DFT results

r2SCAN gives YSnF7 (P21) a NLO coefficient d_powder of 0.08 pm/V, a maximum second-order NLO coefficient d for co-polarized fundamental and SH waves of 0.11 pm/V and a Miller's ratio of 0.049 pm/V.

r2SCAN predicts that bismuth silicon oxide (I23) has a NLO coefficient d_powder of 4.09 pm/V, a maximum second-order NLO coefficient d for co-polarized fundamental and SH waves of 5.58 pm/V, a RI of 2.376 and a Miller's ratio of 0.041 pm/V. Experiment gives it a refractive index of 2.53 (at 633 nm).

r2SCAN predicts that Li2SnSe3 (Cc) has a NLO coefficient d_powder of 13.6 pm/V, a maximum second-order NLO coefficient d for co-polarized fundamental and SH waves of 31.1 pm/V and a Miller's ratio of 0.183 pm/V.

r2SCAN gives La3SiO2N3 (Fmm2) a NLO coefficient d_powder of 2.36 pm/V, a maximum second-order NLO coefficient d for co-polarized fundamental and SH waves of 5.02 pm/V and a Miller's ratio of 0.016 pm/V.

r2SCAN predicts that Ca(SCN)2·4H2O (P3221) has a NLO coefficient d_powder of 0.19 pm/V, a maximum second-order NLO coefficient d for co-polarized fundamental and SH waves of 0.28 pm/V and a Miller's ratio of 0.041 pm/V.

r2SCAN gives LaMoO4Br (Pc) a NLO coefficient d_powder of 1.12 pm/V, a maximum second-order NLO coefficient d for co-polarized fundamental and SH waves of 1.51 pm/V and a Miller's ratio of 0.029 pm/V.

r2SCAN predicts that Ca2ZnMoN4 (Pmn21) has a NLO coefficient d_powder of 3.84 pm/V, a maximum second-order NLO coefficient d for co-polarized fundamental and SH waves of 7.14 pm/V and a Miller's ratio of 0.039 pm/V.

r2SCAN predicts that Ag2SiTe2Se (Cmc21) has a NLO coefficient d_powder of 107 pm/V, a maximum second-order NLO coefficient d for co-polarized fundamental and SH waves of 140 pm/V and a Miller's ratio of 0.162 pm/V.

r2SCAN predicts that Sr2MgSbAs (Cmc21) has a NLO coefficient d_powder of 4.63 pm/V, a maximum second-order NLO coefficient d for co-polarized fundamental and SH waves of 8.03 pm/V and a Miller's ratio of 0.014 pm/V.

r2SCAN gives LaHfF7 (P21) a NLO coefficient d_powder of 0.08 pm/V, a maximum second-order NLO coefficient d for co-polarized fundamental and SH waves of 0.16 pm/V and a Miller's ratio of 0.049 pm/V.